According to MACE-MPA-0 (machine-learned potential), CrCo2 (Pnma) has a volume per atom of 11 Å^3/atom.

According to HSE06 with spin–orbit coupling, electrons in the conduction band of Bi₂WO₄(TeO₃)₂ (C2/c) has a 300 K Seebeck coefficient when doped to 1e+18 carriers per cubic centimeter of -583 μV K⁻¹, a 300 K Seebeck coefficient when doped to 1e+19 carriers per cubic centimeter of -386 μV K⁻¹ and a 300 K Seebeck coefficient when doped to 1e+20 carriers per cubic centimeter of -197 μV K⁻¹.

At the DFT (r2SCAN) level, Mg₂PdIn₂ (I4₁/amd) shows an electric field gradient V_zz at Mg of 1.19 ×10²¹ V/m², a η_Q(Mg) of 0.74, a Mg NQCC (absolute value) of 5.71 MHz, a Mg NQR frequency ν_NQR (highest line) of 1.58 MHz, an electric field gradient V_zz at Pd of 2.05 ×10²¹ V/m² and a η_Q(Pd) of 0.00.

At the DFT (r2SCAN) level, La₂OS₂ (P2₁/c) shows a one-dimensional rms displacement of La atoms at 0 K of 0.035 Å, a one-dimensional rms displacement of O atoms at 0 K of 0.059 Å and a one-dimensional rms displacement of S atoms at 0 K of 0.053 Å.